Computed values

(1 0 0)-oriented ordered Cd0.4Hg0.4Zn0.2Te surface (I-4m2), thickness t = 9.1 Å by PBEsol -> surface electron affinity (EA) 4.11 eV
(1 1 0)-oriented CaSeO4 surface (Cmce), O termination above O and CaSe, from the bulk band edges by HSE06 -> surface electron affinity (EA) 3.33 eV